SOGGA11-X gives MgH<sub>4</sub>O<sub>2</sub>BrCl (space group Cm, monoclinic) a conventional cell volume of 268.4 Å³ and a number of formula units Z of 2.
vdW-DF-cx gives C15 LuIr<sub>2</sub> a conventional cell volume of 411.6 Å³ and a number of formula units Z of 8.
HSE gives CoAl<sub>3</sub> (space group Cmcm, orthorhombic) a unit cell volume of 214.9 Å³, a number of formula units Z of 4 and a volume per atom of 13.43 Å³.
GGA-PBEsol predicts that RuPt2 (space group Cmcm) has a unit-cell volume of 174.0 Å³ and a number of atoms in the cell of 12.
HSE gives Rb<sub>2</sub>BaSrSb<sub>2</sub> (space group P-4m2, tetragonal) a unit-cell volume of 284.9 Å³ and a number of formula units Z of 1.
DFT-LDA predicts that Ti<sub>5</sub>Cu<sub>3</sub> (space group Im-3m, cubic) has a unit-cell volume of 222.9 Å³, a number of atoms in the cell of 16 and a volume per atom of 13.93 Å³.
r2SCAN+rVV10 predicts that K3SnTe3 (space group P21/c) has a unit cell volume (Z = 4) of 1107 Å³.
LAK predicts that Mg3ZnO4 (space group Pm-3m) has a volume of the unit cell of 76.07 Å³ and a number of atoms in the cell of 8.
r2SCAN+rVV10 gives In4Se3S (space group P63mc) a volume of the unit cell of 459.2 Å³, a number of formula units Z of 2 and a volume per atom of 28.70 Å³.
GGA-PBE predicts that Er<sub>4</sub>Ni<sub>3</sub>B<sub>6</sub> (space group R-3m, rhombohedral) has a volume of the unit cell (hexagonal axes) of 532.4 Å³ and a number of formula units Z of 3.
HSE gives Ba<sub>3</sub>In<sub>2</sub>As<sub>4</sub> (space group C2/m, monoclinic) a cell volume V of 575.5 Å³, a number of formula units Z of 2 and a volume per atom of 31.97 Å³.
HSE gives YPd<sub>2</sub>Sb (space group Fm-3m, cubic) a unit cell volume (16 atoms) of 308.9 Å³.
r²SCAN gives Ta2Be2B2H (space group P-6m2) a unit cell volume (Z = 1) of 61.39 Å³ and a volume per atom of 8.770 Å³.
r²SCAN predicts that Pr<sub>2</sub>SnS<sub>5</sub> (space group Pbam, orthorhombic) has a unit cell volume of 357.8 Å³ and a number of formula units Z of 2.
rVV10 predicts that Sc3AsSe3Te3 (space group R3m) has a unit cell volume (hexagonal axes) of 819.8 Å³ and a number of formula units Z of 3.
HSE predicts that Cd<sub>3</sub>SbBr<sub>2</sub>Cl (space group Pm, monoclinic) has a unit-cell volume of 271.7 Å³, a number of formula units Z of 1 and a volume per atom of 38.82 Å³.